Sr2AuZn4Sn3 (P-4m2)
functional: DFT-r2SCAN
5p-projected electron count per Sn site in the occupied bands: 4.0
centre of gravity of the occupied Sn 5p states with respect to the Fermi energy: -2.67 eV